r²SCAN gives tetragonal lanthanum cobalt phosphide oxide (space group P4/nmm) a mean interband ε2 from 800 to 2500 nm of 4.3.

r²SCAN gives Mg4NiAu3 (space group P4/mmm) a states at the Fermi level per eV per atom of its element (Ni 3d) of 0.59 and a states at the Fermi level per eV per atom of its element (Au 5d) of 0.044.